Calculated properties

With PET-OMat-S+D3(BJ) (machine-learned potential), we obtain for Bi7SbTe12 (R3m) a unit cell volume (hexagonal axes, 60 atoms) of 2016 Å³.
With PBE+D3(BJ), we obtain for AlB3P4 (P-6m2) a unit cell volume of 140.3 Å³ and a number of formula units Z of 1.
With SCAN, we obtain for Sr2ScAuO6 (Fm-3m) a unit cell volume (Z = 4) of 516.0 Å³.
Calculations on La2Ag5Al5 (Pmmm) with DFT-PBEsol yield a unit cell volume of 234.1 Å³ and a number of atoms in the cell of 12.
With Tersoff (force field), we obtain for GeSi2 (Imma) a unit cell volume (Z = 4) of 250.2 Å³.
With r2SCAN+rVV10, we obtain for WB2PS3 (P-3m1) a unit cell volume of 212.0 Å³, a number of atoms in the cell of 14 and a volume per atom of 15.14 Å³.
Calculations on SrMg2Au4Zn (R-3m) with DFT-r2SCAN yield a unit cell volume (hexagonal axes) of 493.9 Å³, a number of atoms in the cell of 24 and a volume per atom of 20.58 Å³.
Calculations on Cr6PdGa (Pm-3) with TM yield a unit cell volume (8 atoms) of 95.40 Å³ and a volume per atom of 11.92 Å³.
With DFT-r2SCAN, we obtain for K3SiF7 (P4/mbm) a unit cell volume (22 atoms) of 321.0 Å³.
Calculations on ScTi6V (P-6m2) with DFT-PBE yield a unit cell volume of 140.3 Å³, a number of atoms in the cell of 8 and a volume per atom of 17.54 Å³.
Calculations on ordered Hf0.25Ti0.75RhAs (P-43m) with DFT-r2SCAN yield a unit cell volume (12 atoms) of 206.0 Å³ and a volume per atom of 17.16 Å³.
With DFT-PBE, we obtain for full-Heusler Co2FeIn a unit cell volume (16 atoms) of 213.3 Å³ and a volume per atom of 13.33 Å³.